DFT results

* LaScCuSi2 (space group I-4m2): PBEsol in-plane ρλ product 28.95 10⁻¹⁶ Ω m², product of resistivity and electron mean free path along the c direction 14.26 10⁻¹⁶ Ω m², Voigt-Reuss-Hill Poisson ratio ν_VRH 0.268, longitudinal sound speed in the polycrystalline material 5.550 km s⁻¹, isotropic aggregate VS 3.124 km s⁻¹, θD from the mean sound velocity 385.9 K
* Ta2Ge (space group I4/mmm): r²SCAN in-plane ρλ product 15.54 10⁻¹⁶ Ω m², product of resistivity and electron mean free path along the c direction 11.83 10⁻¹⁶ Ω m²